PBEsol gives Nb1 O8 Ta1 Y2 (space group C2, #5) a unit cell volume (24 atoms) of 289.8 Å³. r2SCAN predicts that Pt3 Rb2 S4 (space group Fmmm, #69) has a unit cell volume of 914.8 Å³, a number of formula units Z of 4 and a volume per atom of 25.41 Å³. r2SCAN gives Cr6 Er1 Ge6 (space group Amm2, #38) a unit cell volume (26 atoms) of 406.6 Å³. r2SCAN gives Ge2 Mn3 Sc1 (space group P6<sub>3</sub>/mmc, #194) a unit cell volume (12 atoms) of 196.6 Å³.